derived from AMSET without the carriers' screening of phonons (r²SCAN's bands fitted to HSE06's, with spin-orbit coupling), and from the phonons' Boltzmann equation (r²SCAN+rVV10) run on Te8S (No. 5), temperature: 300 finished: n-type zT_max at 900 K with κ_lat extrapolated from 300 K = 2.02
derived from AMSET without the carriers' screening of phonons (r²SCAN's bands fitted to HSE06's, with spin-orbit coupling), and from the phonons' Boltzmann equation (r²SCAN+rVV10) run on Sr2SbI (No. 166), temperature: 300 finished: n-type zT_max at 900 K with κ_lat extrapolated from 300 K = 1.37